First-principles data

VTe₂ (R3m, #160), pressurized to 0.5 GPa by PBEsol+DMFT => Sommerfeld parameter γ 17.979 mJ/(mol K²)
Rh2ZnAl (Fm-3m), -1% uniaxial strain along [001] by PBEsol+DMFT => Sommerfeld parameter γ 2.828 mJ/(mol K²)
NiGe (P213) by PBEsol+DMFT => Sommerfeld parameter γ 1.106 mJ/(mol K²)
CrCo5 (C2/m), (100) surface, 11.0 Å film by PBEsol+DMFT => Sommerfeld parameter γ 51.852 mJ/(mol K²)
Co₃AuSn₂ (P3̄m1, #164) by PBEsol+DMFT => Sommerfeld parameter γ 32.208 mJ/(mol K²)
Nb6GaSn (Pm-3), on the lattice of Nb6GaGe by PBEsol+DMFT => Sommerfeld parameter γ 36.496 mJ/(mol K²)
Ag₂CuInS₄ (I4̄2m, #121), (001) in-plane biaxial strain of +0.8% by PBEsol+DMFT => Sommerfeld parameter γ 17.088 mJ/(mol K²)
MoRuSi (P6̄m2, #187) by PBEsol+DMFT => Sommerfeld parameter γ 3.483 mJ/(mol K²)
Co₆Ag (C2/m, #12), lattice parameters set to Co₆Cu values by PBEsol+DMFT => Sommerfeld parameter γ 88.20 mJ/(mol K²)
FeCo₂Ge₄ (C2/m, #12), (001) in-plane biaxial strain of +1.6% by PBEsol+DMFT => Sommerfeld parameter γ 24.514 mJ/(mol K²)
TiAu, film with its surfaces parallel to the (100) planes, about 14 Å thick, with silver in place of the outermost gold by PBEsol+DMFT => Sommerfeld parameter γ 14.158 mJ/(mol K²)
Ta₂V (I4/mmm, #139) by PBEsol+DMFT => Sommerfeld parameter γ 12.651 mJ/(mol K²)